Crystal  Space group  Method  Result
Ir4Ni  R-3m, rhombohedral  r²SCAN  cell volume V (hexagonal axes) 203.6 Å³; number of formula units Z 3
Li3AcP2  P-3m1, trigonal  r²SCAN  unit cell volume 114.6 Å³; number of atoms in the cell 6; volume per atom 19.10 Å³
Si3C5  P-43m, cubic  PBEsol  unit cell volume (Z = 1) 73.07 Å³
K2GeSeTe  P21/m  HISS  cell volume (10 atoms) 365.0 Å³
Mg5Zn3Se8  R3m, rhombohedral  MACE-MPA-0+D3(BJ) (machine-learned potential)  volume of the conventional unit cell (hexagonal axes) 929.0 Å³; number of atoms in the cell 48
Ge  Cmcm  LDA  volume of the conventional unit cell (24 atoms) 565.5 Å³
half-Heusler ZrPdGe  -  MACE-MPA-0+D3(BJ) (machine-learned potential)  unit-cell volume 226.6 Å³; number of formula units Z 4
β-brass (CuZn)  Pm-3m  r²SCAN  volume of the unit cell 24.87 Å³; number of atoms in the cell 2
Eu2AlS3Br  P21, monoclinic  r2SCAN+rVV10  unit cell volume (Z = 2) 350.7 Å³; volume per atom 25.05 Å³
Ba2CaPo3  P-3m1, trigonal  r2SCAN+rVV10  cell volume V 250.0 Å³; number of atoms in the cell 6
Co2Ga2SnGe  R3m, rhombohedral  PBEsol  volume of the conventional unit cell (hexagonal axes, 18 atoms) 281.7 Å³; volume per atom 15.65 Å³
Hf2CuNi3Al2  P-4m2, tetragonal  optB86b-vdW  cell volume V (Z = 1) 112.4 Å³
PtS  P42/m, tetragonal  r2SCAN+rVV10  unit cell volume 272.3 Å³; number of formula units Z 8; volume per atom 17.02 Å³
cubic Laves phase SrPd2  Fd-3m, cubic  r²SCAN  conventional cell volume 485.0 Å³; number of atoms in the cell 24
TlAsO4  I41/amd, tetragonal  r2SCAN+rVV10  unit cell volume 311.8 Å³; number of formula units Z 4; volume per atom 12.99 Å³
KRbLi2S2  P4mm, tetragonal  AM05  cell volume 136.3 Å³; number of atoms in the cell 6
LiTlSnO4  Imma, orthorhombic  r²SCAN  cell volume (Z = 4) 380.0 Å³
In7As4Sb3  R3m  r²SCAN  conventional cell volume (hexagonal axes) 1316 Å³; number of formula units Z 3
PbSi7C8  Pm, monoclinic  LDA  conventional cell volume 173.2 Å³; number of formula units Z 1; volume per atom 10.83 Å³
rock salt YAs  Fm-3m, cubic  PBEsol  cell volume V (Z = 4) 190.0 Å³
Zr5C4Sb  P63/mmc, hexagonal  r²SCAN  cell volume V 300.0 Å³; number of formula units Z 2
TaO2F  Cc, monoclinic  r2SCAN+rVV10  cell volume 221.6 Å³; number of formula units Z 4
Li2NbN2  P-3m1, trigonal  r2SCAN+D4  conventional cell volume 45.95 Å³; number of formula units Z 1; volume per atom 9.190 Å³
CO2  P42/mnm, tetragonal  rev-vdW-DF2  cell volume V 88.98 Å³; number of formula units Z 2; volume per atom 14.83 Å³
Hf5Te  C2/m  HSE06  unit cell volume (12 atoms) 268.6 Å³
SrAgZnGa  R3m, rhombohedral  HSE06  volume of the conventional unit cell (hexagonal axes) 294.1 Å³; number of formula units Z 3
BiNbO4  P2/c, monoclinic  r²SCAN  volume of the unit cell (12 atoms) 158.6 Å³; volume per atom 13.22 Å³
K2SnBrI3  Immm  PET-OMat-S (machine-learned potential)  cell volume 663.7 Å³; number of atoms in the cell 14
W3Al  P4/mmm, tetragonal  r2SCAN-L  unit cell volume (Z = 1) 62.81 Å³
Al3BP4  Cm, monoclinic  PET-MAD-S 1.6 (machine-learned potential)  unit cell volume 291.3 Å³; number of atoms in the cell 16; volume per atom 18.20 Å³
cubic BaTiO3  -  PBEsol  conventional cell volume (5 atoms) 62.60 Å³
NaGaIn2I6  R-3, rhombohedral  r²SCAN  unit cell volume (hexagonal axes, 30 atoms) 1189 Å³